Computed values

crystal  symmetry  method  cell volume V [Å³]  number of formula units Z
FrZnI3  P63/mmc  hybrid DFT (HSE06)  422.4  2